{"compound": "Ti8C3ON4", "space_group": "R-3m", "method": "r²SCAN", "reflectivity for light of wavelength 450 nm [%]": 30, "reflectivity for light of wavelength 550 nm [%]": 33, "reflectivity for light of wavelength 633 nm [%]": 45, "reflectivity for light of wavelength 650 nm [%]": 50}
{"compound": "PtAgC", "space_group": "P-3m1", "method": "r²SCAN", "calculated band gap [eV]": 0.00}
{"compound": "Sc4Zr3Ge2N10", "space_group": "P-3m1", "method": "r²SCAN", "calculated band gap [eV]": 0.00}
{"compound": "Ag₁₄AlSn", "space_group": "Amm2, #38", "method": "r²SCAN", "per-atom electron population of the occupied Ag(4d) states": 9.9, "occupied Ag 4d band center relative to the Fermi level [eV]": -4.88, "per-atom electron population of the occupied Al(3p) states": 2.6, "occupied Al 3p band center relative to the Fermi level [eV]": -3.63, "per-atom electron population of the occupied Sn(5s) states": 1.5, "occupied Sn 5s band center relative to the Fermi level [eV]": -7.67}
{"compound": "Si₀.₈₆Sr₀.₀₉Al₀.₀₅Ox glass", "method": "r²SCAN", "remark": "a learned potential made the glass", "energy of formation [eV/atom]": -2.946}
{"compound": "DyH₂(111)/cubic HfO₂(111)", "method": "r²SCAN+rVV10", "minimum distance across the interface d_min [Å]": 2.16, "interface dipole potential [eV]": -0.54}
{"compound": "Cu₂ScInO₄", "space_group": "R3̄m, #166", "method": "r²SCAN", "formation enthalpy [eV/atom]": -1.96}
{"compound": "ZnInGaO4", "space_group": "R3m", "system": "Ti on Zn's site", "method": "DD-RSH-CAM", "remark": "further charges may be stable", "ZPL position for hole capture by a center of charge +1 [eV]": 3.76, "lattice reorganization energy λ (h⁺ capture, initial q = +1) [eV]": 1.44, "mean energy of the phonons coupled to hole capture by a centre of charge +1 [meV]": 74, "Huang–Rhys factor (lower bound) for hole capture in the +1 charge state": 19.7}